At the r2SCAN meta-GGA level, CsAcPdO<sub>3</sub> (C2/m) shows an electron effective mass of 0.47 electron masses. According to DFT-LDA, Mg<sub>3</sub>Cd<sub>2</sub>ZnO<sub>6</sub> (Amm2) has an electron effective mass of 0.24 electron masses. At the DFT-LDA level, AgCuAl2S4 (I-4) shows an electron effective mass of 0.20 electron masses. At the GAM level, CsTiSeS<sub>2</sub> (P-1) shows an electron effective mass of 1.44 electron masses. According to r2SCAN+rVV10, CaTlSeBr (R3m) has an electron effective mass of 1.14 electron masses. According to HSE06 hybrid DFT, Na<sub>2</sub>YLaO<sub>4</sub> (P2/m) has an electron effective mass of 0.46 electron masses. At the r2SCAN+rVV10 level, Rb2KNaCl4 (Imma) shows an electron effective mass of 0.44 electron masses. According to r2SCAN+rVV10, C<sub>12</sub>H<sub>14</sub>Cl<sub>4</sub>N<sub>2</sub>Pt (P-1) has an electron effective mass of 3.80 electron masses.